First-principles data

Task: estimate the r2SCAN result for La<sub>2</sub>Mg<sub>6</sub>Sn<sub>3</sub> (P-62m).
Answer: unscreened free-electron (Drude) plasma energy 1.64 eV, minimum unscreened plasma energy over polarizations 1.52 eV, lowest plasmon energy ħω_pl 12.30 eV, plasmonic quality factor −ε<sub>1</sub>/ε<sub>2</sub> at 633 nm 0.21, solar absorptance α<sub>s</sub> (opaque) 42 % and VLT (10 nm film) 20 %

Task: estimate the vdW-DF-cx result for LaTi<sub>2</sub>Al<sub>20</sub> (Fd-3m).
Answer: net magnetic moment μ 0.00 μB per atom

Task: estimate the r2SCAN with HSE06 band edges result for a F<sub>O</sub> center in La<sub>2</sub>YRhO<sub>6</sub> (P2<sub>1</sub>/c) (reduced coordinates (0.15, 0.04, 0.26), position 4e).
Answer: (+1/0) defect level above the top of the valence band 2.18 eV, (+1/0) defect level below the bottom of the conduction band 1.45 eV, (0/-1) defect level above the top of the valence band 2.96 eV and (0/-1) defect level below the bottom of the conduction band 0.67 eV

Task: estimate the r2SCAN shifted to the HSE06 gap result for RbCuZrS3 (Cmcm).
Answer: calculated absorption edge offset above E<sub>g</sub> 0.04 eV, threshold energy for direct absorption of 10 per micrometer 2.58 eV, coefficient of direct absorption for 589 nm light 2.1 per μm and ideal PCE at 0.5 μm absorber thickness (direct transitions only) 28.5 %

Q: What does r2SCAN+rVV10 give for Y2PdTe (R-3m)?
A: The interband part of Im ε(ω) at a photon energy of 3 eV is 8.9 and the interband part of Im ε(ω) at a photon energy of 5 eV is 9.6.

Task: estimate the r2SCAN+U result for CaNi(CO<sub>3</sub>)<sub>2</sub> (R-3).
Answer: band gap pressure coefficient 19.4 meV/GPa, calculated ∂E<sub>g</sub>/∂(ln V) -2.02 eV, volume dependence of the magnetic moment, ∂ln m/∂ln V -0.02 and bulk modulus −V(∂P/∂V) 104 GPa

Task: estimate the PBEsol result for Ti<sub>4</sub>GaSn (P-6m2) (-0.5% biaxial strain parallel to (0001)).
Answer: density of states N(E) averaged over approximately E<sub>F</sub> ± 0.2 eV 1.004 states/eV per atom, E<sub>strain</sub> 1.189 meV/atom and mean in-plane stress σ<sub>∥</sub> (positive = tensile) -1.563 GPa

Q: What does r2SCAN give for Hf<sub>4</sub>In<sub>5</sub>Al<sub>2</sub> (P2/m)?
A: The ρλ along the worst axis is 48.0 ×10⁻¹⁶ Ω m².

Q: What does r2SCAN give for ScMg2Cu (Cmcm)?
A: The perceptual lightness L* is 86, the CIELAB a* (+ red, − green) is -1, the CIE 1976 b* coordinate is 11 and the metric chroma C*<sub>ab</sub> is 11.

Q: What does r2SCAN+rVV10 give for Rb<sub>2</sub>NbCl<sub>6</sub> (Fm-3m)?
A: The effective valence band density of states (300 K) is 6.1e+20 cm^-3, the E(VB) − E(VB−1) in the spin channel of the valence-band maximum is 2.40 eV and the absolute energy difference between the majority- and minority-spin VBMs is 2.44 eV.

Task: estimate the r2SCAN result for LaPdSb<sub>2</sub> (P4/nmm).
Answer: energy below which phonons contribute half of the electrical resistivity at 77 K 4.4 meV

Task: estimate the r2SCAN result for Y<sub>2</sub>SiS (I4<sub>1</sub>/amd).
Answer: volume 23.3 A^3/atom

Q: What does r2SCAN give for Ca<sub>2</sub>ScTaO<sub>6</sub> (P2<sub>1</sub>/c)?
A: The Fröhlich coupling constant α for electrons is 2.58, the e⁻ polaron binding energy is 210 meV and the averaged LO-phonon energy E<sub>LO</sub> is 79 meV.

Task: estimate the r2SCAN with HSE06 band edges result for the ZrB<sub>2</sub>/Cd<sub>2</sub>SeTe(001) contact (remark: this method failed a lab check: a barrier's change between two contacts on one III–V crystal; this method failed a lab check: a barrier's change between two nitrides or other such compounds on Si or Ge).
Answer: electron injection barrier 0.14 eV and hole injection barrier 0.95 eV

Task: estimate the r2SCAN result for Cu<sub>2</sub>OF<sub>2</sub> (Ibam).
Answer: volume magnetization μ<sub>0M</sub> 0.42 T and spin polarization at the Fermi level -100 %

Q: What does SCAN+rVV10 give for ScSb<sub>2</sub>O<sub>4</sub>Cl (P4/mmm)?
A: The hole conductivity effective mass (directional harmonic mean) is 0.706 m_e.

Task: estimate the r2SCAN result for GaSiPN<sub>4</sub> (Cc).
Answer: mass density 4.04 g/cm³, energy above the convex hull of competing phases 38 meV/atom and cohesive energy per atom 5.11 eV/atom

Task: estimate the r2SCAN+U result for Fe<sub>21</sub>Ga<sub>7</sub>O<sub>40</sub> (P1).
Answer: net magnetic moment μ 0.90 μB per atom

Task: estimate the r2SCAN result for BaPd<sub>8</sub>P<sub>4</sub> (I4/m).
Answer: density of states at the Fermi energy 0.39 per eV per atom

Q: What does r2SCAN+U give for AgNi<sub>2</sub>AuO<sub>4</sub> (P-6m2)?
A: The net magnetic moment μ is 0.26 μB per atom.

Task: estimate the r2SCAN+rVV10 result for Cs<sub>2</sub>TaI<sub>5</sub>Cl (I4mm).
Answer: AFM–PM transition temperature T<sub>N</sub> 13 K, mean-field critical temperature 30 K, Curie–Weiss θ -30 K and width of the magnon spectrum 16 meV

Task: estimate the HSE06 result for ordered Mg<sub>2</sub>Ge<sub>0.5</sub>Sn<sub>0.5</sub> (R-3m).
Answer: calculated smallest direct gap 0.785 eV

Q: What does r2SCAN give for Y<sub>2</sub>SiAs (Cmcm)?
A: The volume is 23.4 A^3/atom.

Task: estimate the r2SCAN+rVV10 result for C<sub>8</sub>H<sub>6</sub>ClN<sub>3</sub>O (P-1).
Answer: elastic modulus c<sub>24</sub> 2.1 GPa, elastic modulus c<sub>25</sub> -0.4 GPa, elastic modulus c<sub>26</sub> 1.9 GPa, elastic modulus c<sub>34</sub> -4.9 GPa, elastic modulus c<sub>35</sub> -6.2 GPa and elastic modulus c<sub>36</sub> -1.7 GPa

Q: What does r2SCAN give for Na2MgGeO4 (Pc)?
A: The average Bader charge of Na is 0.87 e, the average Bader charge of Mg is 1.74 e, the average Bader charge of Ge is 2.42 e and the average Bader charge of O is -1.48 e.

Task: estimate the r2SCAN result for BaB4Se7 (Pmn21).
Answer: volume 19.9 A^3/atom

Task: estimate the r2SCAN result for Y<sub>2</sub>TiPd<sub>6</sub> (P6/mmm) (in the unit cell of Y<sub>2</sub>TiCu<sub>6</sub>).
Answer: net magnetic moment μ 0.11 μB per atom

Task: estimate the r2SCAN result for La<sub>5</sub>Ni<sub>2</sub>As (I4/mcm).
Answer: shear modulus 10.3 GPa, Young's modulus 29.0 GPa, Poisson's ratio 0.41, mass density 6.94 g/cm³, bulk modulus −V(∂P/∂V) 50.8 GPa and Ranganathan–Ostoja-Starzewski anisotropy index 1.8

Q: What does r2SCAN give for Zr<sub>2</sub>RhGa (P2<sub>1</sub>/m)?
A: The energy width ΔE of the hyperbolic window is 0.00 eV and the average interband ε₂ between 800 and 2500 nm is 38.

Q: What does r2SCAN give for eulytine (bismuth orthosilicate)?
A: The ΔE<sub>f</sub> is -2.18 eV/atom.

Task: estimate the r2SCAN result for TbZnSn<sub>2</sub> (P4/nmm).
Answer: lowest optical-branch frequency at the BZ center (negative for an imaginary mode) 51.15 1/cm

Q: What does r2SCAN give for MgAgAs (Pnma)?
A: The interband part of Im ε(ω) at a photon energy of 0.5 eV is 3.7, the interband part of Im ε(ω) at a photon energy of 0.75 eV is 3.7, the interband part of Im ε(ω) at a photon energy of 1 eV is 3.9, the interband part of Im ε(ω) at a photon energy of 1.25 eV is 4.3, the interband part of Im ε(ω) at a photon energy of 1.5 eV is 5.1 and the interband part of Im ε(ω) at a photon energy of 2 eV is 13.